DFT results

DFT (r2SCAN) predicts that CaAl2As2 [R-3m] has an electron density of states mass of 1.4 m_e, an effective density of conduction states at 300 K of 4.3e+19 per cm³, a distance to the next conduction band of 0.25 eV, a hole mass of 0.22 m_e, a hole density of states mass of 0.29 m_e and an effective density of valence states at 300 K of 4e+18 per cm³.
HSE06 + SOC gives electrons in the conduction band of Tl₃AsO₄ [P6₃, No. 173] a Seebeck coefficient at 900 K (doping 1e+18 per cm³) of -710 μV/K, a Seebeck coefficient at 900 K (doping 1e+19 per cm³) of -512 μV/K, a Seebeck coefficient at 900 K (doping 1e+20 per cm³) of -319 μV/K and a Seebeck coefficient at 900 K (doping 1e+21 per cm³) of -138 μV/K.
r²SCAN with HSE06 band edges gives a Ho substitutional on Y (Ho_{Y}) in YZnPO [R-3m, No. 166] (growth conditions giving the lowest defect formation energy) a formation energy with Fermi level at valence band top (charge 0) of 0.08 eV, a formation energy with Fermi level at valence band top (charge -1) of 2.07 eV and a formation energy with Fermi level at valence band top (charge -2) of 4.22 eV.
hybrid DFT (HSE06) gives the Lu–Sr complex (Lu_{Hf}–Sr_{Hf}) in baddeleyite-type HfO₂ (remark: the host may rearrange around Lu_Hf–Sr_Hf(+2); shallow levels aren't counted) a highest stable charge of 2 e.
r²SCAN + SOC predicts that electrons in the conduction band of Mg₂SnSiN₄ [I-42m, No. 121] has a Seebeck coefficient at 300 K (doping 1e+18 per cm³) of -319 μV/K, a Seebeck coefficient at 300 K (doping 1e+19 per cm³) of -141 μV/K and a Seebeck coefficient at 300 K (doping 1e+20 per cm³) of -38 μV/K.
DFT (r2SCAN) predicts that Hf₂Ni₃Rh₃ [Pmmm, No. 47] has a computed band gap of 0.00 eV.
r²SCAN+rVV10 with HSE06 band edges gives the CdSiAs₂(101)/CdSnP₂(101) heterointerface (remark: not checked against measurements) a valence offset (film less substrate) of 0.21 eV and a conduction offset (film less substrate) of 0.47 eV.
DFT (r2SCAN) gives YHfCu₆ [Pmm2, No. 25] a states at Fermi level with spin-orbit coupling of 0.51 per eV per atom and a cohesive energy with spin-orbit coupling of 4.32 eV/atom.
r²SCAN+rVV10 predicts that Y₂GeCl₂ [P-3m1, No. 164] has a computed least direct gap of 0.72 eV.
r²SCAN+rVV10 and r²SCAN gives BaSb [P-62m, No. 189] (remark: signs depend on the cell's orientation) a piezoelectric stress coefficient (e11) of -0.04 C/m².
r²SCAN+rVV10 shifted to the HSE06 gap predicts that C₄H₅N₃S [P2₁/c, No. 14] has a refractive index at long wavelengths of 1.81, an electronic permittivity of 3.26, a refractive index at 589 nm of 1.86, a birefringence at long wavelengths of 0.262, a birefringence at 589 nm of 0.291 and a Abbe number of 19.
LAK predicts that cubic ScN has a computed least direct gap of 1.51 eV. In experiments on it, the smallest direct gap is 2.1 eV (rock-salt).